DFT results

Q: What does DFT-r2SCAN give for IrLi (space group #187)?
A: The B0 is 157 GPa.

Task: estimate the PET-OMat-S (machine-learned potential) result for half-Heusler NbIrGe (space group F-43m).
Answer: B0 190 GPa

Q: What does r²SCAN+U give for a random solid solution of YTixAl1−xO3 (x = 0.375) (space group #62)?
A: The mixing enthalpy ΔH_mix is 17.2 meV per atom, the ΔH_mix/[x(1 − x)] is 0.367 eV per shared site, the net magnetic spin moment μ_spin is 0.07 μ_B/atom, the density is 5.30 g cm⁻³ and the excess volume relative to Vegard's law is 0.6 %.

Task: estimate the r²SCAN+rVV10 result for Ba2GaS5Sb (space group #62) (remark: without LO-TO splitting).
Answer: highest optical phonon frequency at Γ 387 cm^-1

Task: estimate the DFT-r2SCAN result for AgLa4O7 (space group #12).
Answer: minimum Ag–O interatomic distance 2.09 Å and minimum La–O interatomic distance 2.32 Å

Q: What does AM05 give for diamond cubic silicon?
A: The lattice parameter a is 5.439 Å.
In the lab, it shows a = 5.43 Å (face-centred cubic).

Task: estimate the r²SCAN+rVV10 result for BiHfInSe (space group #156).
Answer: magnetization M 0.00 μ_B/atom

Task: estimate the r²SCAN with spin–orbit coupling result for CuGaSnSe4 (space group I-4) (remark: The undoped crystal's own electrons and holes change the coefficient by 10 μV/K or more up to 10¹⁹ per cm³ at 900 K, and the second set's often at heavier doping and lower temperature too. Those values hang on the gap, and on giving electrons and holes the same relaxation time. r2SCAN usually makes a gap too narrow. HSE06 gives these bands a gap of 1.31 eV).
Answer: intrinsic electrical conductivity in the a direction divided by the relaxation time at 600 K 0.0047 ×10¹⁸ per Ω m s, intrinsic electrical conductivity in the a direction divided by the relaxation time at 900 K 0.094 ×10¹⁸ per Ω m s, σc/τ (undoped, 600 K) 0.0033 ×10¹⁸ per Ω m s and σc/τ (undoped, 900 K) 0.060 ×10¹⁸ per Ω m s